Computed values

At the TM level, tetragonal CuAg2In (I4/mmm) shows a volume of the conventional unit cell (8 atoms) of 131.4 Å³.

At the DFT (r2SCAN) level, SnZrO3 (P4mm) shows a unit-cell volume (Z = 1) of 72.37 Å³.

According to r2SCAN+rVV10, hexagonal ordered Sn0.5Si0.5 (P6_3mc) has a unit-cell volume (4 atoms) of 107.8 Å³ and a volume per atom of 26.96 Å³.

According to WC, CdHgSe2 (P-4m2) has a cell volume (4 atoms) of 117.1 Å³.

According to DFT (PBE), rhombohedral SrTa3C6 (R3m) has a unit cell volume (hexagonal axes, 30 atoms) of 377.3 Å³.

At the DFT (r2SCAN) level, tetragonal SrRuP (P4/nmm) shows a cell volume (6 atoms) of 146.7 Å³.

At the DFT (r2SCAN) level, rhombohedral BaLaAlTiO6 (R3) shows a volume of the unit cell (hexagonal axes) of 354.3 Å³, a number of atoms in the cell of 30 and a volume per atom of 11.81 Å³.

At the DFT (r2SCAN) level, orthorhombic Mg3O2 (Immm) shows a unit-cell volume (Z = 2) of 116.5 Å³ and a volume per atom of 11.65 Å³.

According to DFT (PBEsol), Cd2Zn3S2Te3 (R3m) has a volume of the unit cell (hexagonal axes) of 797.4 Å³ and a number of atoms in the cell of 30.

At the PET-MAD-S 1.6 (machine-learned potential) level, trigonal ScAl6GaAs8 (P3m1) shows a unit-cell volume of 377.5 Å³ and a number of formula units Z of 1.

According to DFT (r2SCAN), orthorhombic PbSn3Se4 (Cmmm) has a unit cell volume (16 atoms) of 444.8 Å³.

According to LAK, half-Heusler VCoGe has a unit cell volume of 169.7 Å³ and a number of atoms in the cell of 12.